[PET-OMat-S (machine-learned potential)] stannite Cu2ZnSiTe4 (I-42m): mean lattice thermal conductivity at 300 K = 6.062 W/(m K), lattice thermal conductivity across the c axis at 300 K = 6.360 W/(m K), lattice thermal conductivity along the c axis at 300 K = 5.466 W/(m K), mean lattice thermal conductivity at 300 K with a single isotope of each element = 6.202 W/(m K)
[PET-OMAD-S (machine-learned potential)] BaSrTe2 (P4/mmm, no. 123), at p = 1 GPa: mean lattice thermal conductivity at 300 K = 6.128 W/(m K), lattice thermal conductivity across the c axis at 300 K = 6.490 W/(m K), lattice thermal conductivity along the c axis at 300 K = 5.404 W/(m K), mean lattice thermal conductivity at 300 K with a single isotope of each element = 6.228 W/(m K)
[PET-MAD-S 1.6 (machine-learned potential)] AlB4N5 (I-4m2, no. 119), under uniaxial strain of -2% in the [110] direction: mean lattice thermal conductivity at 300 K = 288.1 W/(m K), lattice thermal conductivity across the c axis at 300 K = 355.9 W/(m K), mean lattice thermal conductivity at 300 K with a single isotope of each element = 342.5 W/(m K)
[PET-OMat-S (machine-learned potential)] HfS2 (Fd-3m, no. 227): mean lattice thermal conductivity at 300 K = 4.086 W/(m K), mean lattice thermal conductivity at 300 K with a single isotope of each element = 4.102 W/(m K)
[DFT-PBEsol] Ta2O5 (Cmmm), +3.6% shear strain between [100] and [010] (remark: doubtful): mean lattice thermal conductivity at 300 K = 11.64 W/(m K), mean lattice thermal conductivity at 300 K with a single isotope of each element = 11.64 W/(m K) [measured: Ta2O5 (phase not stated): thermal conductivity 0.2 W/(m K) (thin film coating, photothermal displacement)]
[PET-OMAD-S (machine-learned potential)] Be3CdZn3Te7 (R3m): mean lattice thermal conductivity at 300 K = 7.448 W/(m K), lattice thermal conductivity across the c axis at 300 K = 8.701 W/(m K), lattice thermal conductivity along the c axis at 300 K = 4.941 W/(m K), mean lattice thermal conductivity at 300 K with a single isotope of each element = 7.867 W/(m K)
[PET-OMat-S (machine-learned potential)] GeSi2 (C2/m, no. 12): mean lattice thermal conductivity at 300 K = 47.08 W/(m K), mean lattice thermal conductivity at 300 K with a single isotope of each element = 52.86 W/(m K)
[PET-OMAD-S (machine-learned potential)] KLiTe (P4/nmm, no. 129): mean lattice thermal conductivity at 300 K = 1.875 W/(m K), lattice thermal conductivity across the c axis at 300 K = 2.243 W/(m K), lattice thermal conductivity along the c axis at 300 K = 1.141 W/(m K), mean lattice thermal conductivity at 300 K with a single isotope of each element = 1.935 W/(m K)